1. Ti2Co (I4/mcm): DFT-r2SCAN total spin moment 0.00 μB/formula unit
2. Li4Rh2ZnPb intermetallic (I-42d, No. 122): DFT-r2SCAN magnetic moment 0.00 μB/formula unit
3. P2Se3 (P2_1/c, No. 14): r2SCAN+rVV10 total magnetic moment 0.00 μB/formula unit
4. BiAsO4 (P3121): DFT-PBE net moment 0.00 μB/formula unit
5. orthorhombic Sr2Si: DFT-r2SCAN net moment 0.00 μB/formula unit
6. lanthanum bismuth oxide (La10Bi8O27) (P1, No. 1): DFT-r2SCAN total magnetic moment per formula unit 0.00 μB
7. sodium iridium sulfide (Na4IrS4) (C2/m, No. 12): vdW-DF-cx (remark: not the ground state) total spin moment 0.00 μB per formula unit
8. sodium sulfide (Na2S) (Amm2, No. 38): DFT-r2SCAN magnetic moment 0.00 μB/formula unit
9. (H3O)Fe2O(AsF5)(AsF6)3F2 (P2_1/m, No. 11): r2SCAN+U+rVV10 total spin moment 0.00 μB/formula unit
10. ZnBeCr4S8 (F-43m): DFT-r2SCAN total spin moment 0.00 μB per formula unit
11. zinc vanadium oxide (ZnVO3) (P-1, No. 2): DFT-r2SCAN total moment μ_tot 1.0 μB per formula unit
12. manganese iron tin germanide (MnFe5Sn2Ge2) (Cm, No. 8): PBE+rVV10L (remark: another spin order may be lower) total magnetic moment 11.01 μB/formula unit